Computed values

compound & space group & functional & relative increase in electrical resistivity with temperature at 300 K [% per K] & resistivity ρ at T = 77 K [μΩ·cm] & resistivity of a 8 nm nanowire along the most favorable of the three axes at 300 K [μΩ·cm] & current-weighted MFP at 300 K [nm] & Drude relaxation time at 300 K [fs] & electronic contribution to the thermal conductivity at 300 K (Wiedemann–Franz law) [W m-1 K-1] \\
\hline
ThHg2 & P63/mmc & PBEsol+SOC & 0.34 & 16 & 110 & 8.5 & 16 & 9.9 \\